Formula & Space group & Case & Method & Remark & Formation energy with the Fermi level at midgap [eV] \\
\hline
Sr5Ti2N6 & C2/c, no. 15 & La incorporated on the Sr sublattice (La_Sr), 8f site at (0.16, 0.38, 0.72), most favorable growth conditions for the defect & r2SCAN with HSE06 band edges & further charges may be stable & -0.19 \\
Mg5CdO6 & C2/m, no. 12 & H at an interstitial site (H_i), defect formation energy minimized over growth conditions & r2SCAN with HSE06 band edges & - & 1.69 \\
CsSmSiS4 & P212121, no. 19 & Al incorporated on the Si sublattice (Al_Si), defect formation energy minimized over growth conditions & r2SCAN+rVV10 with HSE06 band edges & - & 0.21 \\
Bi2Al4O9 & Pbam & Cl on O's site, site 2d at 0 0.5 0.5, in the growth that favours it most & r2SCAN with HSE06 band edges & further charges may be stable & 1.74 \\
Ba3Ga2O6 & I4/mmm, no. 139 & O vacancy (V_O), 8g (0, 0.5, 0.09), in the defect's most favourable growth limit & r2SCAN with HSE06 band edges & further charges may be stable; The perfect crystal gains by a distortion that a defect or a carrier set off in another calculation, so it is probably unstable at 0 K, and these numbers are for the undistorted form; Its formation energy is below zero at every Fermi level, so either the crystal takes up this defect in bulk, or a competing phase that would limit it isn't listed & -2.51 \\
Y3O4Br & Cmcm, no. 63 & Zr incorporated on the Y sublattice (Zr_Y), 4c site at fractional coordinates (0, 0.38, 0.25), growth optimized for forming this defect & r2SCAN with HSE06 band edges & further charges may be stable & -1.23 \\
La2Si2O7 & P1, no. 1 & Mg incorporated on the La sublattice (Mg_La), lattice site 1a (0.06 0.53 0.48), growth environment most favourable for its incorporation & r2SCAN with HSE06 band edges & further charges may be stable & 0.48 \\
Be5Te3Se2 & I-4m2, no. 119 & Sb incorporated on the Te sublattice (Sb_Te), 2c site at fractional coordinates (0, 0.5, 0.25), growth optimized for forming this defect & r2SCAN with HSE06 band edges & further charges may be stable & 0.59 \\
CsTbZnSe3 & Cmcm, no. 63 & Er incorporated on the Tb sublattice (Er_Tb), defect formation energy minimized over growth conditions & r2SCAN+rVV10 with HSE06 band edges & - & 0.02 \\
LaSe2 & P21/c, no. 14 & S incorporated on the Se sublattice (S_Se), Wyckoff position 4e (0.13, 0.74, 0.13), at the chemical potential limit most favorable to the defect & r2SCAN+rVV10 with HSE06 band edges & - & 0.06 \\
CaZn2As2 & P-3m1, no. 164 & Ca-on-Zn antisite defect (Ca_Zn), defect formation energy minimized over growth conditions & r2SCAN with HSE06 band edges & - & 1.11 \\
AgNiSbS3 & P212121, no. 19 & N incorporated on the S sublattice (N_S), lattice site 4a (0.16 0.12 0.91), growth environment most favourable for its incorporation & r2SCAN with HSE06 band edges & - & 2.90 \\
Cu2MgTiS4 & I-42m, no. 121 & S vacancy (V_S), defect formation energy minimized over growth conditions & r2SCAN with HSE06 band edges & - & 3.21 \\
Bi7Nb3O18 & P1 & F on O's site, site 1a at 0.31 0.47 0.93, in the growth that favours it most & r2SCAN with HSE06 band edges & further charges may be stable & -0.32 \\
KSnPS4 & P21/c, no. 14 & In incorporated on the Sn sublattice (In_Sn), defect formation energy minimized over growth conditions & r2SCAN with HSE06 band edges & - & 0.87 \\